DFT results

LaCr(PO$_{4}$)$_{2}$ [P$\bar{3}$] / r2SCAN+U / effective mass of holes in the a–b plane: 6.8 m_e / hole effective mass along the c axis: 2.8 m_e
BaSr$_{2}$CuF$_{8}$ [P$\bar{1}$] / r2SCAN / m$_{h}$* along a: 8.2 m_e
SrMn$_{2}$F$_{6}$ [C2/m] / r2SCAN+U / hole effective mass at 4° from the normal to the bc plane: 5.9 m_e / hole eff. mass (4° from c): 40 m_e
Ba2CaUO6 [P21/c] / r2SCAN / effective mass of holes at 10° to the ab-plane normal: 2.5 m_e / b-axis hole effective mass: 3.3 m_e / hole effective mass m$_{h}$* at 10° from [100]: 3.6 m_e
CaAgScCl$_{6}$ [P$\bar{3}$1c] / r2SCAN+rVV10 / effective mass of holes in the a–b plane: 1.9 m_e / hole effective mass along the c axis: 1.6 m_e
UIrS$_{4}$ [P2/m] / r2SCAN+rVV10 / b-axis hole effective mass: 8.4 m_e
chlorine monofluoride (ClF) [P2$_{1}$/c] / r2SCAN+rVV10 / b-axis hole effective mass: 1.9 m_e / hole effective mass along the c axis: 5.4 m_e
Th2S3-type dititanium trioxide [Pnma] / r2SCAN+U / b-axis hole effective mass: 2.7 m_e / m$_{h}$* along a: 3.0 m_e / hole effective mass along the c axis: 8.8 m_e